Computed values

Within HSE, Ca1 La1 Mg1 O6 Ta1 (P2_1) is found to have a cell volume (Z = 2) of 246.6 Å³.